Calculated properties

Q: What does PBEsol give for BaWF6 [Fm-3m] (+2% uniaxial strain along [001], other dimensions held)?
A: The lowest optical phonon frequency at Γ (imaginary shown as negative) is 35.89 cm⁻¹.

Q: What does r²SCAN+rVV10 give for MoBi6O12 [R-3]?
A: The mean atomic volume is 15.1 Å³ per atom.

Task: estimate the GFN1-xTB (tight binding) result for 15R-carborundum [R3m] (-1.6% uniaxial strain along [1-100]).
Answer: hole conductivity effective mass (directional harmonic mean) 1.025 m_e, strain energy 3.216 meV/atom and uniaxial tensile stress (negative in compression) -5.702 GPa
As measured, unstrained SiC (alpha, wurtzite, P63mc) has a hole mass of 1 m_e (300 K).

Task: estimate the r2SCAN result for Ba2InO7H7 [C2/c].
Answer: E_hull 0.0 meV/atom, E_coh 4.23 eV atom⁻¹ and calculated density 4.28 g/cc

Task: estimate the HSE06+D3 result for C3I3N3 [R-3c] (at 3 GPa) (remark: doubtful).
Answer: hole conductivity effective mass (directional harmonic mean) 2.115 m_e

Task: estimate the r2SCAN result for Mg6Ir7Al16 [Fm-3m].
Answer: DOS at E_F with SOC 0.34 per eV per atom and E_coh (SOC) 4.57 eV atom⁻¹

Task: estimate the r²SCAN+rVV10 result for Y3AlTe [C2/m].
Answer: Y 4d electron count per atom (filled states) 2.1, centre of gravity of the occupied Y 4d states with respect to the Fermi energy -1.64 eV, Al 3p electron count per atom (filled states) 2.6, centre of gravity of the occupied Al 3p states with respect to the Fermi energy -1.59 eV, Te 5s electron count per atom (filled states) 1.6 and centre of gravity of the occupied Te 5s states with respect to the Fermi energy -12.33 eV

Task: estimate the r2SCAN result for Ga8Rh3Er3 [Immm].
Answer: d_NN(Ga–Ga) 2.51 Å, NN Rh–Ga separation 2.53 Å, NN Er–Rh separation 2.92 Å and NN Er–Ga separation 3.00 Å

Task: estimate the HSE06 result for F-43m beryllium telluride (100) grown on F-43m aluminum arsenide (100), coincidence cell 2 (remark: this method missed its lab check).
Answer: conduction band offset ΔE_c (positive if lower in AlAs) 1.13 eV

Task: estimate the HSE06 result for AgCu2SbS4 [I-42m].
Answer: calculated direct gap E_g^dir 0.71 eV

Q: What does RPA, on RPBE's structures give for a (100) slab of PdRh2Mg5 [I4/mmm]?
A: The adsorption energy of CO in the random phase approximation is -1.74 eV.

Task: estimate the r²SCAN+U result for cobalt metastannate (CoSnO3) [R-3] (at 300 K).
Answer: third- to second-order force ratio F_3/F_2 in percent at classical thermal displacements 14, percentage share of four-phonon interactions in the scattering of heat-conducting phonons 5 and wave-like tunneling share of κ_L in percent 2

Task: estimate the r2SCAN result for AuMn2Ge2 [Pmma].
Answer: Ge 4p electron count per atom (filled states) 3.1 and centre of gravity of the occupied Ge 4p states with respect to the Fermi energy -3.57 eV

Q: What does r²SCAN+U shifted to the HSE06 gap give for CoBa2B6O12 [R-3]?
A: The long-wavelength index of refraction is 1.70, the ε_∞ is 2.89, the optical constant n at 589 nm is 1.72, the Δn(λ → ∞) is 0.085, the birefringence Δn at 589 nm is 0.089 and the reciprocal dispersive power is 65.

Q: What does r2SCAN give for Ca2Rb2Si3O9 [Pc] (remark: signs depend on the cell's orientation)?
A: The linear electrooptic coefficient r23 (ionic term) is 0.96 pm/V, the linear electrooptic coefficient r33 (ionic term) is -0.59 pm/V, the linear electrooptic coefficient r42 (ionic term) is 0.30 pm/V, the linear electrooptic coefficient r21 (ionic term) is 0.63 pm/V, the linear electrooptic coefficient r51 (ionic term) is -0.18 pm/V and the linear electrooptic coefficient r53 (ionic term) is 0.33 pm/V.

Q: What does r2SCAN give for Cr2Dy2C3 [C2/m]?
A: The highest spin magnetic moment μ_spin in any atom-centred sphere with 4f moments left out is 0.76 μB.